When the Mn₂Au(001) (I4/mmm)/YAg(100) (Pm3̄m) interface is calculated with r2SCAN+rVV10, the W_sep is 3.31 J/m2, the closest atomic contact across the interface is 2.84 Å and the Φ(Mn₂Au) − Φ(YAg) is 1.33 eV.
When W(110) bonded to Ta-terminated tungsten carbide-structured TaN(101̄2) is calculated with r2SCAN+rVV10, the W_sep is 4.82 J/m2, the Wad (capped at 2γ_metal) is 4.82 J/m2, the Young–Dupré contact angle is 77 degrees and the interlayer distance at the interface is 2.10 Å.
When Pnma PtSi(101) on R-3m Ti5Al2C3(0001), fit 2 is calculated with r2SCAN+rVV10, the W_sep is 4.54 J/m2, the closest atomic contact across the interface is 2.49 Å and the Φ(PtSi) − Φ(Ti₅Al₂C₃) is 0.281 eV.
We ran r2SCAN+rVV10 on the NaF(100) (Fm3̄m)/FeSe₂(010) (Pnnm) interface, fit 2 and found that its W_sep is 0.221 J/m2, its closest atomic contact across the interface is 3.07 Å and its interface dipole is -0.199 eV.
When P6/mmm TiB2(10-12) on C2/m Lu2Si2O7(110) is calculated with r2SCAN+rVV10 (remark: this method failed a lab check: work of separation), the W_sep is 1.79 J/m2.
We ran r2SCAN+rVV10 on Fm-3m Pd(111) on Pnma Pt3Ge2(001) and found that its W_sep is 2.94 J/m2, its closest atomic contact across the interface is 2.32 Å and its Φ(Pd) − Φ(Pt₃Ge₂) is 0.407 eV.
We ran r2SCAN+rVV10 on the TiGa₃(112) (I4/mmm)/B₆O(011̄2) (R3̄m) interface (remark: this method failed a lab check: work of separation) and found that its W_sep is 3.02 J/m2.
We ran r2SCAN+rVV10 on Fm-3m CoSi2(111) on P63mc AlN(10-10), fit 2 (remark: this method failed a lab check: work of separation) and found that its W_sep is 2.41 J/m2.